PBEsol run on Zn₂FeH₆ in Fm-3m finished: cell volume (Z = 4) = 234.9 Å³
PBEsol run on WC-type MoN in P-6m2 finished: cell volume = 19.79 Å³, number of formula units Z = 1
r2SCAN run on TiWB₂ in Pmc2₁ finished: cell volume (8 atoms) = 82.04 Å³
r²SCAN+rVV10 run on K₃NpV₂Se₆ in C2/m finished: volume of the unit cell = 610.3 Å³, number of formula units Z = 2
GAM run on TaNbRu₆ in P4/mmm finished: cell volume V = 117.7 Å³, number of atoms in the cell = 8
PBE run on Li₂CdGeO₄ in Pmn2₁ finished: conventional cell volume (Z = 2) = 194.1 Å³, volume per atom = 12.13 Å³
r2SCAN run on Sr₄WSnO₈ in P4/mmm finished: cell volume (Z = 1) = 203.1 Å³, volume per atom = 14.51 Å³
PET-OMat-S (machine-learned potential) run on CoWF6 in R-3 finished: unit-cell volume (hexagonal axes) = 355.4 Å³, number of atoms in the cell = 24
r2SCAN run on Sr₂CrOsO₅ in I4mm finished: volume of the unit cell (Z = 2) = 236.0 Å³
SevenNet-0 (machine-learned potential) run on YNbO₄ in F-43m finished: volume of the unit cell (Z = 4) = 800.5 Å³, volume per atom = 33.36 Å³
r2SCAN run on CoPt₂Cu in P4/mmm finished: cell volume = 54.08 Å³, number of atoms in the cell = 4
PET-OMat-S (machine-learned potential) run on VMoNi₁₂In₂ in I4/mmm finished: volume of the conventional unit cell (32 atoms) = 391.0 Å³